Calculated properties

- spinel Cr2HgSe4: r²SCAN+rVV10 total spin moment per formula unit 6.00 μB
- Co2PdPt (P4/mmm): DFT (PBEsol) net moment 4.45 μB/formula unit
- Ba2O6PaPu (P21/c): r²SCAN+U net moment per formula unit 0.00 μB
- Ba3Nb2O9Sr (P63/m): r2SCAN meta-GGA net moment per formula unit 0.00 μB
- BaMg2S3 (Immm): r²SCAN+rVV10 magnetic moment per formula unit 0.00 μB
- AcMgTl2 (Fm-3m): r2SCAN meta-GGA magnetic moment 0.00 μB/formula unit
- cubic BaFeO3 (Pm-3m): DFT (PBEsol) magnetic moment 3.49 μB/formula unit
- Al3Ba2CaSi3 (P-62m): r2SCAN meta-GGA net magnetic moment 0.00 μB per formula unit
- Li3SrMnN3 (R-3): DFT (PBE) total spin moment per formula unit 0.00 μB
- AgCd2GaPo4 (Pmn21): r2SCAN meta-GGA magnetic moment per formula unit 0.00 μB
- CuY3Zn (Cmcm): r2SCAN meta-GGA magnetic moment 0.00 μB per formula unit
- Ag14FPt8 (P2/m): DFT (PBEsol) net magnetisation 0.00 μB per formula unit
- alpha′-CoFe: DFT (PBEsol) total spin moment 4.47 μB per formula unit
- P3Pt4Th2 (I-4m2): r2SCAN meta-GGA net moment per formula unit 0.00 μB
- GdPt3 (Pm-3m): PBEsol+U (remark: other calculations of this phase find no net moment) magnetic moment 7.02 μB per formula unit
- Cu2Nb4O11 (C2/c): r²SCAN+U magnetic moment 0.00 μB/formula unit